LiLaBi3 (Pbcm); r2SCAN+rVV10; volume: 29 Å³/atom
Bi2MoO6 (Cmce); r2SCAN + spin-orbit coupling (remark: The undoped crystal's own electrons and holes change the coefficient by 10 μV/K or more up to 10¹⁹ per cm³ at 600 K and up to 10²⁰ at 900 K, and the second set's often at heavier doping and lower temperature too. Those values, of which some even have their sign reversed, hang on the gap, and on giving electrons and holes the same relaxation time. r2SCAN usually makes a gap too narrow); undoped Seebeck coefficient with scattering by density of states (300 K): -817 μV/K; undoped Seebeck coefficient with scattering by density of states (600 K): -426 μV/K; undoped Seebeck coefficient with scattering by density of states (900 K): -291 μV/K
Y3Mg3PtSi2 (P-62m); r2SCAN; energy of formation: -0.8 eV/atom
Ruddlesden–Popper NaNdTiO4 (#129); r2SCAN (remark: has imaginary modes; without LO-TO splitting); top optical phonon: 906 cm-1
SrPdF5 (#15); HSE06; electronic permittivity: 2.71; refractive index: 1.65; birefringence: 0.302; reflectance below the gap: 0.060; electronic polarisability: 10.3 Å³ per formula unit
SrNpZrO6 (#163); r2SCAN+U; other spins edge below the valence band top: 0.30 eV; other spins edge above the conduction band bottom: 0.12 eV
VP2O7 (#15); r2SCAN+U; mean Bader charge (V): 2.21 e; mean Bader charge (P): 3.90 e; mean Bader charge (O): -1.43 e
Si2Te3S (#8); HSE06 + spin-orbit coupling; undoped conductivity over relaxation time (900 K): 0.0016 ×10¹⁸ per Ω m s
Zr5S4 (#87); SevenNet-l3i5 (machine-learned potential); volume: 21 Å³/atom
Tl2Mn(SO4)2·6H2O (#14); r2SCAN+U+rVV10; isochoric specific heat at 298 K: 0.549 J/(g K)
AgPdIn2Bi2 (F222); r2SCAN+SOC; density of states within about 0.2 eV of the Fermi level: 0.413 states/eV per atom
AuIn5Te8 (#5); r2SCAN+rVV10; energy of formation: -0.4 eV/atom
Heusler Pd2MnGe (Fm-3m), (211) surface; r2SCAN; surface energy: 1.2 J/m2
ullmannite-type BiIrSe; r2SCAN; largest Pockels coefficient: 1.17 pm/V; largest n3r: 112 pm/V; largest n3r over the permittivity along the field: 4.09 pm/V; refractive index: 4.574
RbKMnF6 (#216), neutral rubidium-site vacancy, 36 atoms/cell; TASK; net spin moment of the cell: 11 μB; largest spin moment on one atom: 2.789 μB
CoPt3 (#221); r2SCAN+DMFT at 600 K with a fixed double counting; magnetic ions' share of the states at the poorer edge of the gap by DMFT, taken as 0 if there is no gap or a wide band sets it: 0.00 %
V5Al2(001) surface (#12), 13.2 Å thin film; PET-OMat-S (machine-learned potential); surface energy: 2.4 J/m2
La3MgFe8 (R3m); r2SCAN (remark: metallic, and in good metals electrons carry most of the heat); bulk over shear modulus: 2.16; longitudinal sound speed: 4.30 km/s; transverse sound speed: 2.30 km/s; mean sound speed: 2.57 km/s; Debye temperature: 297 K; minimum lattice thermal conductivity: 0.75 W/(m K)
Li2Cu2F5 (#11); r2SCAN; volume: 11 Å³/atom
Y2Rh3Al9 (#63); r2SCAN; nearest neighbours (Rh–Al): 2.54 Å; nearest neighbours (Y–Al): 3.03 Å
wurtzite magnesium telluride (#186); QSGW; theoretical band gap: 4.4 eV; vs observed: band gap 3.49 eV (β, wurtzite, direct)
vanadium(II) bromide (VBr2) (#164); r2SCAN+U+rVV10 (remark: without LO-TO splitting); top optical phonon: 258 cm-1
Nb2WMo8 (C2/m); EV93; density of states within about 0.4 eV of the Fermi level: 0.536 states/eV per atom
ZnTa2O6 (P42212); r2SCANh; electronic permittivity: 4.75; lowest optical vibration at Γ: 38 cm⁻¹; highest vibration at Γ, with the longitudinal shift: 946 cm⁻¹